## FeCrS3 (space group C2/m, monoclinic)
r²SCAN results
volume of the conventional unit cell (20 atoms): 370.8 Å³

## cubic Ba2BiTaO6
PET-OMat-S (machine-learned potential) results
unit cell volume: 655.4 Å³
number of atoms in the cell: 40

## V2TaNbO8 (space group C222)
GGA-PBE results
unit cell volume (24 atoms): 299.0 Å³
volume per atom: 12.46 Å³

## InGa4Al3Sb8 (space group R3m, rhombohedral)
PET-MAD-S 1.6 (machine-learned potential) results
cell volume (hexagonal axes, 48 atoms): 1434 Å³

## RbNa2NiF6 (space group P-1)
r2SCAN+U results
volume of the conventional unit cell (Z = 2): 268.4 Å³

## Nb6Cr (space group C2/m)
GGA-PBEsol results
volume of the unit cell: 232.0 Å³
number of atoms in the cell: 14

## Na2Te5 (space group C2/m, monoclinic)
HSE results
unit cell volume: 476.1 Å³
number of atoms in the cell: 14

## GaAlAsBi (space group Pmm2, orthorhombic)
GGA-PBE results
cell volume: 113.0 Å³
number of formula units Z: 1